First-principles data

Ba2YbTaO6 (space group Fm-3m) by PET-OMat-S (machine-learned potential) → unit cell volume 604.8 Å³, number of atoms in the cell 40
Ga3O4F (space group P-3) by r²SCAN+rVV10 → volume of the unit cell (48 atoms) 480.0 Å³
Ba2LuBiO6 (space group R-3) by SevenNet-l3i5+D3(BJ) (machine-learned potential) → conventional cell volume (hexagonal axes, 30 atoms) 470.2 Å³
Ti2WO7 (space group C2/m) by r²SCAN+U → cell volume V 762.6 Å³, number of formula units Z 6, volume per atom 12.71 Å³
KVBr6 (space group I-4) by r²SCAN+rVV10 → volume of the conventional unit cell 494.7 Å³, number of atoms in the cell 16
ZrIrCoAl (space group F-43m) by SevenNet-l3i5 (machine-learned potential) → unit cell volume (Z = 4) 244.2 Å³
Gd2SiWO8 (space group I-4) by GGA-PBEsol → unit cell volume 284.7 Å³, number of atoms in the cell 24
HfSnSi2O8 (space group Pm) by CHGNet 0.3.0+D3(BJ) (machine-learned potential) → volume of the unit cell 120.7 Å³, number of atoms in the cell 12, volume per atom 10.06 Å³
Xe (space group Fm-3m) by HSE06+D3 → cell volume V 289.5 Å³, number of atoms in the cell 4
Co3CrO4(OH)4 (space group Pm) by r²SCAN+rVV10 → unit cell volume (16 atoms) 112.0 Å³
HfNb2CN2 (space group P-3m1) by PET-OMat-S (machine-learned potential) → volume of the conventional unit cell (Z = 1) 68.89 Å³, volume per atom 11.48 Å³
CaAuAgIn (space group F-43m) by SG4 → unit cell volume (16 atoms) 330.3 Å³
GaScAl2O6 (space group R3) by GGA-PBE → cell volume V (hexagonal axes) 296.1 Å³, number of formula units Z 3
BaMn2Sn2 (space group I4/mmm) by HSE → unit-cell volume 274.3 Å³, number of atoms in the cell 10, volume per atom 27.43 Å³
MgRuP (space group Pnma) by r²SCAN → unit cell volume 174.8 Å³, number of atoms in the cell 12
Cs2CuB2O5 (space group Cc) by r²SCAN → cell volume V 634.0 Å³, number of atoms in the cell 40, volume per atom 15.85 Å³